Computed values

[DFT (PBE)] Ni4AgCuSnSb (I-4m2) (remark: doubtful: it includes the strain energy of another functional's geometry): mixing energy relative to Ni₄AgCuSn₂ and Ni₄AgCuSb₂ in the P4/mmm structure = -7.174 meV/atom